With r2SCAN meta-GGA, we obtain for ULa2LiS6 [P21/c] an electron m* at 11° relative to [10−1] of 4.4 mₑ, an electron m* at 23° relative to [101] of 13 mₑ and an electron m* (∥ b) of 16 mₑ.
Calculations on CsLuB4H16 [I41/a] with r2SCAN meta-GGA yield a conduction-band effective mass parallel to the ab plane of 2.5 mₑ and an electron effective mass me* along the c direction of 1.2 mₑ.
With r2SCAN meta-GGA, we obtain for TiCsON [Pca21] an electron effective mass me* along the c direction of 0.83 mₑ and an electron effective mass along the a axis of 1.1 mₑ.
Calculations on Pu2PbCs3O9 [Cm] with r2SCAN meta-GGA yield an electron m* (∥ b) of 4.0 mₑ and a me* (3° from [001]) of 7.5 mₑ.
With r²SCAN+rVV10, we obtain for C20H44N4NiO4P2S4 [P-1] an electron m* at 19° relative to [101] of 44 mₑ.
Calculations on NpBi2O6 [Pnnm] with r2SCAN meta-GGA yield an electron effective mass along the a axis of 3.8 mₑ, an electron effective mass me* along the c direction of 7.6 mₑ and an electron m* (∥ b) of 21 mₑ.
With r²SCAN+rVV10, we obtain for MgCaRb2Sb2 [P-4m2] a conduction-band effective mass parallel to the ab plane of 0.18 mₑ and an electron effective mass me* along the c direction of 0.25 mₑ.
With r²SCAN+rVV10, we obtain for In2Ag2TeSe3 [C2] an electron effective mass m* parallel to the reciprocal axis a* of 0.066 mₑ, an electron m* (∥ b) of 0.074 mₑ and an electron effective mass me* along the c direction of 0.082 mₑ.
Calculations on AgGeTe3 [Cc] with r²SCAN+rVV10 yield an electron m* at 17° relative to [101] of 0.39 mₑ, an electron m* at 17° relative to [10−1] of 0.80 mₑ and an electron m* (∥ b) of 0.92 mₑ.
With r²SCAN+rVV10, we obtain for C15H12ClN3O4 [Cc] a me* (19° from [001]) of 5.6 mₑ and an effective mass of electrons at an angle of 19° to the normal of the (100) plane of 30 mₑ.
With r2SCAN meta-GGA, we obtain for NaSeH [R3m] a conduction-band effective mass parallel to the ab plane of 0.27 mₑ and an electron effective mass me* along the c direction of 0.34 mₑ.
With r2SCAN meta-GGA, we obtain for Sn2PuKF8 [P-1] an electron effective mass along the a axis of 11 mₑ.
Calculations on CuK2Cs4Si2O8 [P42/mnm] with r2SCAN meta-GGA yield an electron effective mass me* along the c direction of 15 mₑ.
Calculations on PbSr2F6 [Immm] with r2SCAN meta-GGA yield an electron effective mass along the a axis of 0.65 mₑ, an electron m* (∥ b) of 0.73 mₑ and an electron effective mass me* along the c direction of 2.8 mₑ.
Calculations on MgFeSiO4 [Pnma] with r²SCAN+U yield an electron effective mass me* along the c direction of 6.4 mₑ, an electron effective mass along the a axis of 17 mₑ and an electron m* (∥ b) of 28 mₑ.
Calculations on Cs2AgCl7 [I4/mmm] with r²SCAN+rVV10 yield a conduction-band effective mass parallel to the ab plane of 0.35 mₑ.